r2SCAN with spin–orbit coupling run on cubic K4MnCl6 [Im-3m, cubic] finished: magnetic anisotropy constant = 0.0010 MJ/m³
r2SCAN with spin–orbit coupling run on monoclinic MgMn2S4 [P2/m, monoclinic] finished: magnetic anisotropy constant = 0.23 MJ/m³, magnetic anisotropy energy = 0.092 meV per magnetic atom
r2SCAN with spin–orbit coupling run on NbCoRhZn [F-43m] finished: magnetic anisotropy constant = 0.00 MJ/m³, magnetic anisotropy energy = 0.00 meV per magnetic atom
r2SCAN with spin–orbit coupling run on orthorhombic Pd4PtAg [Fddd, orthorhombic] finished: magnetic anisotropy constant = 4.22 MJ/m³, magnetic anisotropy energy = 0.48 meV per magnetic atom, magnetic anisotropy field = 53 T, magnetic hardness parameter = 11.43, bound on the energy product = 8 kJ/m³, spin magnetisation = 0.20 T
r2SCAN with spin–orbit coupling run on tetragonal RhPdPt6 [P4/mmm, tetragonal] finished: magnetic anisotropy constant = -2.08 MJ/m³, magnetic anisotropy energy = -1.6 meV per magnetic atom, spin magnetisation = 0.39 T
r2SCAN with spin–orbit coupling run on Ra3Nb2VO9 [P-3m1] finished: magnetic anisotropy constant = 0.023 MJ/m³, magnetic anisotropy energy = 0.030 meV per magnetic atom
r2SCAN with spin–orbit coupling run on tetragonal Rb2TcI2Cl4 [I4/mmm, tetragonal] finished: magnetic anisotropy constant = -1.35 MJ/m³, magnetic anisotropy energy = -2.4 meV per magnetic atom
r2SCAN with spin–orbit coupling run on monoclinic KPbMnCl5 [C2/c, monoclinic] finished: magnetic anisotropy constant = 0.026 MJ/m³, magnetic anisotropy energy = 0.040 meV per magnetic atom
r2SCAN with spin–orbit coupling run on trigonal Ba2MnPtO6 [P-3m1, trigonal] finished: magnetic anisotropy constant = -1.03 MJ/m³, magnetic anisotropy energy = -0.93 meV per magnetic atom
r2SCAN with spin–orbit coupling run on K3NiO2 [P42/mnm] finished: magnetic anisotropy constant = 0.41 MJ/m³, magnetic anisotropy energy = 0.32 meV per magnetic atom, spin magnetisation = 0.09 T
r2SCAN with spin–orbit coupling run on trigonal TlMnAcBr6 [P-31c, trigonal] finished: magnetic anisotropy constant = -0.018 MJ/m³, magnetic anisotropy energy = -0.037 meV per magnetic atom
r2SCAN with spin–orbit coupling run on FeAl2 [Cmcm] finished: magnetic anisotropy constant = 0.20 MJ/m³, magnetic anisotropy energy = 0.050 meV per magnetic atom, magnetic hardness parameter = 1.06, bound on the energy product = 45 kJ/m³, spin magnetisation = 0.48 T
r2SCAN with spin–orbit coupling run on tetragonal TiVMoO6 [P42nm, tetragonal] finished: magnetic anisotropy constant = -0.25 MJ/m³, magnetic anisotropy energy = -0.074 meV per magnetic atom, spin magnetisation = 0.24 T
r2SCAN with spin–orbit coupling run on tetragonal Ti2CoIr2AuAl2 [P-4m2, tetragonal] finished: magnetic anisotropy constant = 0.69 MJ/m³, magnetic anisotropy energy = 0.50 meV per magnetic atom, spin magnetisation = 0.20 T
r2SCAN with spin–orbit coupling run on tetragonal MnRh2Zn [P4/mmm, tetragonal] finished: magnetic anisotropy constant = 0.028 MJ/m³, magnetic anisotropy energy = 0.0094 meV per magnetic atom
r2SCAN with spin–orbit coupling run on TlCrRuO6 [P312] finished: magnetic anisotropy constant = 1.15 MJ/m³, magnetic anisotropy energy = 0.38 meV per magnetic atom
r2SCAN with spin–orbit coupling run on tetragonal Ni9CuGa2 [P4/mmm, tetragonal] finished: magnetic anisotropy constant = -0.040 MJ/m³, magnetic anisotropy energy = -0.0036 meV per magnetic atom, spin magnetisation = 0.36 T
r2SCAN with spin–orbit coupling run on monoclinic TiV2Se6 [C2/m, monoclinic] finished: magnetic anisotropy constant = 0.049 MJ/m³, magnetic anisotropy energy = 0.030 meV per magnetic atom, spin magnetisation = 0.14 T
r2SCAN with spin–orbit coupling run on rhombohedral PdV4Te8 [R-3m, rhombohedral] finished: magnetic anisotropy constant = -1.22 MJ/m³, magnetic anisotropy energy = -0.63 meV per magnetic atom, spin magnetisation = 0.05 T
r2SCAN with spin–orbit coupling run on monoclinic InCrF4 [C2/m, monoclinic] finished: magnetic anisotropy constant = 0.056 MJ/m³, magnetic anisotropy energy = 0.033 meV per magnetic atom, spin magnetisation = 0.36 T
r2SCAN with spin–orbit coupling run on orthorhombic MgFe2O4 [Cmcm, orthorhombic] finished: magnetic anisotropy constant = 0.76 MJ/m³, magnetic anisotropy energy = 0.16 meV per magnetic atom [observed: MgFe2O4 (Fd-3m): magnetic anisotropy constant = -0.004 MJ/m³ (K1, approximate)]
r2SCAN with spin–orbit coupling run on trigonal Sr3Sc2IrO9 [P-3m1, trigonal] finished: magnetic anisotropy constant = 2.69 MJ/m³, magnetic anisotropy energy = 3.3 meV per magnetic atom
r2SCAN with spin–orbit coupling run on rhombohedral Li3In3RhO8 [R-3m, rhombohedral] finished: magnetic anisotropy constant = -3.28 MJ/m³, magnetic anisotropy energy = -3.5 meV per magnetic atom, spin magnetisation = 0.07 T
r2SCAN with spin–orbit coupling run on O1-CoO2 finished: magnetic anisotropy constant = 0.65 MJ/m³, magnetic anisotropy energy = 0.12 meV per magnetic atom